## Sr3GaN3 (P63/m), Sr vacancy
DFT-HSE06 results
triple donor level (+2/+3) above E_v: 0.09 eV
triple donor level (+2/+3) below E_c: 1.33 eV

## MgZn2S3 (#44), H_i
DFT-HSE06 results
transition level (−1/+1) above E_v: 2.18 eV
transition level (−1/+1) below E_c: 1.51 eV

## Mg3P2 (Ia-3), interstitial P
DD-RSH-CAM results
remark: further charges may be stable
transition level (0/+3) above E_v: 0.94 eV
transition level (0/+3) below E_c: 1.64 eV
acceptor level (−1/0) above E_v: 1.67 eV
acceptor level (−1/0) below E_c: 0.91 eV

## Hg2BeTe3 (#36), H_i
DD-RSH-CAM results
transition level (−1/+1) above E_v: 0.83 eV
transition level (−1/+1) below E_c: 0.61 eV

## NASICON-type RbZr2(PO4)3, H_i
DD-RSH-CAM results
transition level (−1/+1) above E_v: 6.28 eV
transition level (−1/+1) below E_c: 2.67 eV

## AgCdInSe3 (#8), Y_Cd
DD-RSH-CAM results
donor level (0/+1) above E_v: 1.08 eV
donor level (0/+1) below E_c: 0.01 eV

## HfSiO4 (#141), (Y_Hf + Ti_Hf) complex
DFT-r2SCAN results
double acceptor level (−2/−1) above E_v: 3.74 eV
triple acceptor level (−3/−2) above E_v: 5.89 eV

## ScTiSbO6 (#163), V_Sc
DFT-HSE06 results
remark: further charges may be stable
double donor level (+1/+2) above E_v: 1.11 eV
double donor level (+1/+2) below E_c: 3.33 eV
transition level (−3/+1) above E_v: 1.32 eV
transition level (−3/+1) below E_c: 3.11 eV